DFT results

Within DFT-r2SCAN, VFeNiRu [Pmmm] is found to have a mean imaginary dielectric constant ε₂ due to interband transitions at wavelengths of 800 to 2500 nm of 39.
Within DFT-r2SCAN, InRh$_2$NiC [P4/mmm] is found to have a mean imaginary dielectric constant ε₂ due to interband transitions at wavelengths of 800 to 2500 nm of 29.
Within DFT-r2SCAN, Ga$_3$PtCa$_3$Ge$_2$ [P-62m] is found to have a mean imaginary dielectric constant ε₂ due to interband transitions at wavelengths of 800 to 2500 nm of 17.
CrBiS$_2$ [R-3m] was studied in DFT-r2SCAN, where its mean imaginary dielectric constant ε₂ due to interband transitions at wavelengths of 800 to 2500 nm equals 2.3.
AgPd$_2$Ba [R-3m] was studied in DFT-r2SCAN, where its mean imaginary dielectric constant ε₂ due to interband transitions at wavelengths of 800 to 2500 nm equals 4.9.
Within r2SCAN+rVV10, MoNb$_2$Se$_6$ [C2/m] is found to have a mean imaginary dielectric constant ε₂ due to interband transitions at wavelengths of 800 to 2500 nm of 10.
W$_4$V$_5$Ta [P4/mmm] was studied in DFT-r2SCAN, where its mean imaginary dielectric constant ε₂ due to interband transitions at wavelengths of 800 to 2500 nm equals 28.
Within DFT-r2SCAN, ZnPd$_3$Ti$_2$ [P4mm] is found to have a mean imaginary dielectric constant ε₂ due to interband transitions at wavelengths of 800 to 2500 nm of 26.
Within DFT-r2SCAN, CoZr$_3$B$_7$ [Cmcm] is found to have a mean imaginary dielectric constant ε₂ due to interband transitions at wavelengths of 800 to 2500 nm of 33.
Within DFT-r2SCAN, Au$_9$Ag$_3$Sr [C2/m] is found to have a mean imaginary dielectric constant ε₂ due to interband transitions at wavelengths of 800 to 2500 nm of 49.
Within DFT-r2SCAN, Pd9AuSb2 [P4/mmm] is found to have a mean imaginary dielectric constant ε₂ due to interband transitions at wavelengths of 800 to 2500 nm of 60.
Ba$_2$Mg$_4$Ge$_3$Bi [P-4m2] was studied in DFT-r2SCAN, where its mean imaginary dielectric constant ε₂ due to interband transitions at wavelengths of 800 to 2500 nm equals 5.2.
In$_3$Au$_2$RhY$_3$ [P-62m] was studied in DFT-r2SCAN, where its mean imaginary dielectric constant ε₂ due to interband transitions at wavelengths of 800 to 2500 nm equals 24.
GaRuNiV [I-4m2] was studied in DFT-r2SCAN, where its mean imaginary dielectric constant ε₂ due to interband transitions at wavelengths of 800 to 2500 nm equals 42.
SnIn$_2$Pd$_3$Sc$_3$ [Amm2] was studied in DFT-r2SCAN, where its mean imaginary dielectric constant ε₂ due to interband transitions at wavelengths of 800 to 2500 nm equals 23.
Within DFT-r2SCAN, MnP-type nickel monogermanide is found to have a mean imaginary dielectric constant ε₂ due to interband transitions at wavelengths of 800 to 2500 nm of 24.
Within DFT-r2SCAN, LaRhCu [Imma] is found to have a mean imaginary dielectric constant ε₂ due to interband transitions at wavelengths of 800 to 2500 nm of 41.
InWTi$_2$ [P4/mmm] was studied in DFT-r2SCAN, where its mean imaginary dielectric constant ε₂ due to interband transitions at wavelengths of 800 to 2500 nm equals 24.
Ta2C [P-31m] was studied in DFT-r2SCAN, where its mean imaginary dielectric constant ε₂ due to interband transitions at wavelengths of 800 to 2500 nm equals 30.
SnNi$_2$Hf$_2$ [Cmmm] was studied in DFT-r2SCAN, where its mean imaginary dielectric constant ε₂ due to interband transitions at wavelengths of 800 to 2500 nm equals 29.
Within DFT-r2SCAN, PdIrGe$_2$ [Pmc2$_1$] is found to have a mean imaginary dielectric constant ε₂ due to interband transitions at wavelengths of 800 to 2500 nm of 23.
ZrNi3 [R-3m] was studied in DFT-r2SCAN, where its mean imaginary dielectric constant ε₂ due to interband transitions at wavelengths of 800 to 2500 nm equals 30.
Ga$_2$YGe$_2$ [P-3m1] was studied in DFT-r2SCAN, where its mean imaginary dielectric constant ε₂ due to interband transitions at wavelengths of 800 to 2500 nm equals 21.
Within DFT-r2SCAN, SnZn$_2$BaGe [I4mm] is found to have a mean imaginary dielectric constant ε₂ due to interband transitions at wavelengths of 800 to 2500 nm of 20.
Zn$_3$RhMg$_2$ [R-3m] was studied in DFT-r2SCAN, where its mean imaginary dielectric constant ε₂ due to interband transitions at wavelengths of 800 to 2500 nm equals 31.
Within DFT-r2SCAN, SnIn$_5$Zr$_6$ [Immm] is found to have a mean imaginary dielectric constant ε₂ due to interband transitions at wavelengths of 800 to 2500 nm of 19.
Within DFT-r2SCAN, Al$_3$NiHf$_3$Ge$_2$ [P-62m] is found to have a mean imaginary dielectric constant ε₂ due to interband transitions at wavelengths of 800 to 2500 nm of 31.
PaC2 [I4/mmm] was studied in DFT-r2SCAN, where its mean imaginary dielectric constant ε₂ due to interband transitions at wavelengths of 800 to 2500 nm equals 12.
AlPdNiZr [P-3m1] was studied in DFT-r2SCAN, where its mean imaginary dielectric constant ε₂ due to interband transitions at wavelengths of 800 to 2500 nm equals 27.
Within DFT-r2SCAN, GaAg$_4$ [Fdd2] is found to have a mean imaginary dielectric constant ε₂ due to interband transitions at wavelengths of 800 to 2500 nm of 51.
Y2NiIr3 [R-3m] was studied in DFT-r2SCAN, where its mean imaginary dielectric constant ε₂ due to interband transitions at wavelengths of 800 to 2500 nm equals 55.
TaAl [P21/m] was studied in DFT-r2SCAN, where its mean imaginary dielectric constant ε₂ due to interband transitions at wavelengths of 800 to 2500 nm equals 29.